First-principles data

Formula & Symmetry & Theory & Remark & Result \\
\hline
Ti2Au3 & P4/nmm & BEEF-vdW & - & total magnetic moment 0.50 μB per formula unit \\
Li3VO4 & Pmn21 & r²SCAN+D3 & - & magnetic moment per formula unit 0.00 μB \\
Bi1 Li3 Pt2 & P-4m2 & PBE & - & net magnetic moment 0.00 μB per formula unit \\
Ge2 La1 Ru1 & P2_1/m & r2SCAN & - & total spin moment 0.00 μB per formula unit \\
LaNiO3 & R-3c & HSEsol & - & total magnetic moment 1.0 μB per formula unit \\
LiMgPdSn-type TiFeCoAl & - & r2SCAN & - & total moment μ_tot 0.00 μB per formula unit \\
F4 O2 P2 & P1 & r²SCAN+D4 & - & magnetic moment 0.00 μB per formula unit \\
NbTe4 & P4/mcc & optB86b-vdW & - & net moment per formula unit 0.00 μB \\
barite (barium sulphate) & - & r2SCAN & - & total spin moment per formula unit 0.00 μB \\
Ca1 N1 Sm3 & Pm-3m & r2SCAN & 4f moments left out & total magnetic moment per formula unit 1.26 μB \\
Ba1 Cr4 O9 & P-6c2 & r2SCAN & another spin order may be lower & magnetic moment 7.99 μB/formula unit \\
Ga1 Na1 S4 Si1 & I222 & HSEsol & - & total spin moment per formula unit 0.00 μB \\
scheelite-type yttrium vanadate & I4_1/a & r2SCAN & - & total magnetic moment per formula unit 0.00 μB \\
Fe1 P1 Ta1 & F-43m & r2SCAN & - & total magnetic moment per formula unit 0.00 μB \\
Ca1 F5 V1 & C2/c & r2SCAN & - & net magnetic moment 0.00 μB/formula unit \\
As6 Ir7 Mg4 & Im-3m & r2SCAN & - & total moment μ_tot 0.00 μB per formula unit \\
Al8 Be8 N24 Si7 V1 & P1 & r2SCAN & the magnetic order is undecided & net magnetic moment 1.00 μB per formula unit \\
As4 Ba3 Mn4 Te5 Zn4 & P-4m2 & r²SCAN+rVV10 & - & magnetic moment 0.00 μB per formula unit \\
Pa2ScB6C3 & P6/mmm & r2SCAN & - & magnetic moment per formula unit 0.32 μB \\
Ba2 O5 Se1 & P2_1/c & r2SCAN & - & total spin moment 0.00 μB per formula unit \\
tetraarsenic triselenide & Pnma & r²SCAN+D4 & - & total magnetic moment per formula unit 0.00 μB \\
Al2 B1 Cu1 N8 Si3 Zn1 & P-4 & HSE06 & - & magnetic moment per formula unit 0.00 μB \\
CsFeO2 & P41212 & PBE & - & magnetic moment per formula unit 0.00 μB \\
chalcopyrite BeGeP2 & - & r²SCAN+rVV10 & - & total magnetic moment 0.00 μB/formula unit \\